First-principles data

| crystal | symmetry | theory | result |
|---|---|---|---|
| Zr<sub>9</sub>Ni<sub>2</sub>P<sub>4</sub> | P4/mbm | r2SCAN meta-GGA | mean Bader charge (Zr) 1.07 e; mean Bader charge (Ni) -1.13 e; mean Bader charge (P) -1.83 e |
| Rb<sub>2</sub>NaAgCl<sub>5</sub> | Cmc2<sub>1</sub> | r²SCAN+rVV10 | mean Bader charge (Rb) 0.86 e; mean Bader charge (Na) 0.88 e; mean Bader charge (Ag) 0.81 e; mean Bader charge (Cl) -0.68 e |
| Ta3Co4B7 | Cmcm | r2SCAN meta-GGA | mean Bader charge (Ta) 1.67 e; mean Bader charge (Co) -0.09 e; mean Bader charge (B) -0.67 e |
| SrYPt<sub>2</sub> | P4/mmm | r2SCAN meta-GGA | mean Bader charge (Sr) 1.34 e; mean Bader charge (Y) 1.76 e; mean Bader charge (Pt) -1.55 e |
| MgCoSn2V3(PO4)6 | P1 | r²SCAN+U | mean Bader charge (Mg) 1.77 e; mean Bader charge (Co) 1.48 e; mean Bader charge (Sn) 1.53 e; mean Bader charge (V) 2.17 e; mean Bader charge (P) 3.89 e; mean Bader charge (O) -1.51 e |
| LiCdCoF<sub>6</sub> | C2/c | r²SCAN+U | mean Bader charge (Li) 0.92 e; mean Bader charge (Cd) 1.56 e; mean Bader charge (Co) 2.00 e; mean Bader charge (F) -0.75 e |
| V<sub>2</sub>CSb | R-3m | r2SCAN meta-GGA | mean Bader charge (V) 1.25 e; mean Bader charge (C) -1.87 e; mean Bader charge (Sb) -0.63 e |
| TmPdSn | Pnma | r2SCAN meta-GGA | mean Bader charge (Tm) 1.64 e; mean Bader charge (Pd) -1.23 e; mean Bader charge (Sn) -0.41 e |
| C<sub>15</sub>H<sub>12</sub>Au<sub>2</sub>Cl<sub>6</sub>N<sub>4</sub> | P-1 | r²SCAN+rVV10 | mean Bader charge (Au) 0.91 e; mean Bader charge (C) 0.16 e; mean Bader charge (N) -0.81 e; mean Bader charge (H) 0.12 e; mean Bader charge (Cl) -0.41 e |
| La<sub>15</sub>In<sub>4</sub>Ga | P4/mmm | r2SCAN meta-GGA | mean Bader charge (La) 0.57 e; mean Bader charge (In) -1.72 e; mean Bader charge (Ga) -1.68 e |
| LaIr<sub>4</sub>Ge<sub>6</sub> | I-42m | r2SCAN meta-GGA | mean Bader charge (La) 1.65 e; mean Bader charge (Ir) -0.91 e; mean Bader charge (Ge) 0.33 e |
| Fe11Si5 | Pm-3m | r2SCAN meta-GGA | mean Bader charge (Fe) -0.09 e; mean Bader charge (Si) 0.19 e |
| ZrPdZn<sub>11</sub> | C2/m | r2SCAN meta-GGA | mean Bader charge (Zr) 1.48 e; mean Bader charge (Pd) -0.86 e; mean Bader charge (Zn) -0.06 e |
| Mg<sub>14</sub>ZnNiO<sub>16</sub> | Pmmm | r²SCAN+U | mean Bader charge (Mg) 1.74 e; mean Bader charge (Zn) 1.30 e; mean Bader charge (Ni) 1.24 e; mean Bader charge (O) -1.69 e |
| Cu<sub>3</sub>Fe<sub>4</sub>V<sub>6</sub>O<sub>24</sub> | P-1 | r²SCAN+U | mean Bader charge (Cu) 1.31 e; mean Bader charge (Fe) 2.00 e; mean Bader charge (V) 2.31 e; mean Bader charge (O) -1.07 e |
| MnRh<sub>5</sub>B<sub>2</sub> | Immm | r2SCAN meta-GGA | mean Bader charge (Mn) 0.80 e; mean Bader charge (Rh) -0.25 e; mean Bader charge (B) 0.22 e |
| Sr2Cu2US5 | C2/m | r2SCAN meta-GGA | mean Bader charge (Sr) 1.55 e; mean Bader charge (Cu) 0.46 e; mean Bader charge (U) 2.03 e; mean Bader charge (S) -1.21 e |
| Y<sub>3</sub>ZnN | Pnma | r2SCAN meta-GGA | mean Bader charge (Y) 1.51 e; mean Bader charge (Zn) -2.46 e; mean Bader charge (N) -2.07 e |
| Li<sub>2</sub>PaRuO<sub>6</sub> | R-3 | r2SCAN meta-GGA | mean Bader charge (Li) 0.90 e; mean Bader charge (Pa) 3.00 e; mean Bader charge (Ru) 2.19 e; mean Bader charge (O) -1.17 e |
| TiCrFeGa | F-43m | r2SCAN meta-GGA | mean Bader charge (Ti) 1.15 e; mean Bader charge (Cr) 0.15 e; mean Bader charge (Fe) -0.82 e; mean Bader charge (Ga) -0.48 e |
| ScNbCoRu | F-43m | r2SCAN meta-GGA | mean Bader charge (Sc) 1.51 e; mean Bader charge (Nb) 0.93 e; mean Bader charge (Co) -0.78 e; mean Bader charge (Ru) -1.66 e |
| La<sub>3</sub>Pt<sub>4</sub>Si<sub>4</sub> | Immm | r2SCAN meta-GGA | mean Bader charge (La) 1.64 e; mean Bader charge (Pt) -1.46 e; mean Bader charge (Si) 0.24 e |
| La<sub>2</sub>PdSn<sub>6</sub> | Amm2 | r2SCAN meta-GGA | mean Bader charge (La) 1.45 e; mean Bader charge (Pd) -1.00 e; mean Bader charge (Sn) -0.31 e |
| Fe<sub>2</sub>Pd<sub>6</sub>Pt | P2<sub>1</sub>/c | r2SCAN meta-GGA | mean Bader charge (Fe) 0.88 e; mean Bader charge (Pd) -0.21 e; mean Bader charge (Pt) -0.48 e |
| ZrZnGaAl | Pmmm | r2SCAN meta-GGA | mean Bader charge (Zr) 1.11 e; mean Bader charge (Zn) -0.52 e; mean Bader charge (Ga) -0.79 e; mean Bader charge (Al) 0.20 e |
| DyCl<sub>3</sub> | Cmcm | r²SCAN+rVV10 | mean Bader charge (Dy) 2.12 e; mean Bader charge (Cl) -0.71 e |
| Ni<sub>2</sub>(OH)<sub>3</sub>Cl | R-3m | r²SCAN+U | mean Bader charge (Ni) 1.33 e; mean Bader charge (O) -1.24 e; mean Bader charge (H) 0.58 e; mean Bader charge (Cl) -0.68 e |
| Y<sub>5</sub>CoIn<sub>2</sub> | Pbam | r2SCAN meta-GGA | mean Bader charge (Y) 1.32 e; mean Bader charge (Co) -2.34 e; mean Bader charge (In) -2.12 e |
| B<sub>2</sub>P<sub>2</sub>N<sub>2</sub>Br<sub>4</sub>Cl<sub>6</sub> | Cmce | r²SCAN+rVV10 | mean Bader charge (B) 1.96 e; mean Bader charge (P) 3.15 e; mean Bader charge (N) -2.19 e; mean Bader charge (Br) -0.59 e; mean Bader charge (Cl) -0.58 e |
| Ca<sub>2</sub>Ni<sub>3</sub>RhGa<sub>4</sub> | P-4m2 | r2SCAN meta-GGA | mean Bader charge (Ca) 1.41 e; mean Bader charge (Ni) -0.63 e; mean Bader charge (Rh) -0.90 e; mean Bader charge (Ga) -0.01 e |
| RbCuHfSe<sub>2</sub>S | Cmcm | r2SCAN meta-GGA | mean Bader charge (Rb) 0.82 e; mean Bader charge (Cu) 0.40 e; mean Bader charge (Hf) 2.14 e; mean Bader charge (Se) -1.10 e; mean Bader charge (S) -1.16 e |
| Sr<sub>2</sub>CaYTe<sub>4</sub> | P2/m | r²SCAN+rVV10 | mean Bader charge (Sr) 1.43 e; mean Bader charge (Ca) 1.45 e; mean Bader charge (Y) 1.76 e; mean Bader charge (Te) -1.52 e |